| Formula | Symmetry | Method | Result |
|---|---|---|---|
| Ag1 S4 Sb2 | R-3m, #166 | rev-vdW-DF2 | cell volume (hexagonal axes, 21 atoms) 464.5 Å³ |
| O5 Ta2 | Cmmm, #65 | SevenNet-l3i5 (machine-learned potential) | cell volume (Z = 2) 198.1 Å³; volume per atom 14.15 Å³ |
| LiCuSc2Se4 | I-42m | PET-OMat-S (machine-learned potential) | cell volume 409.6 Å³; number of formula units Z 2 |
| Ag2 Mg1 Sn1 Te4 | I-42m, #121 | r2SCAN+rVV10 | cell volume 529.0 Å³; number of atoms in the cell 16; volume per atom 33.06 Å³ |
| In2 S2 Se1 | I4_1md, #109 | PET-OMAD-S (machine-learned potential) | cell volume 609.7 Å³; number of formula units Z 4 |
| P4 Ru1 | C2/c, #15 | DFT-r2SCAN | cell volume (80 atoms) 1241 Å³ |
| Ba4 Fe4 O9 | P2/m, #10 | r2SCAN+U | cell volume (17 atoms) 264.7 Å³ |
| antifluorite Li2Se | - | DFT-PBE | cell volume (12 atoms) 218.4 Å³ |
| Bi2 O3 | R3m, #160 | rVV10 | cell volume (hexagonal axes) 294.8 Å³; number of atoms in the cell 15 |
| Cd4HgZnS6 | P3m1 | Stillinger-Weber (force field) | cell volume 287.3 Å³; number of formula units Z 1 |
| F7 K1 Ni2 Zn1 | Imma, #74 | PBE+U | cell volume 566.7 Å³; number of atoms in the cell 44; volume per atom 12.88 Å³ |
| Ag2 Hg1 S3 Sn1 Te1 | P1, #1 | HSEsol | cell volume 207.0 Å³; number of formula units Z 1 |
| Co9 Fe1 Pt2 | P3m1, #156 | DFT-PBEsol | cell volume (12 atoms) 138.2 Å³ |
| Cs1 O8 Sb2 Ta1 | C2/m, #12 | DFT-HSE06 | cell volume (Z = 2) 494.5 Å³ |
| Sn1 Ti3 | Pm-3n, #223 | DFT-r2SCAN | cell volume 146.3 Å³; number of atoms in the cell 8 |
| Cd1 O2 Zn1 | P3m1, #156 | DFT-r2SCAN | cell volume 167.1 Å³; number of formula units Z 3; volume per atom 13.93 Å³ |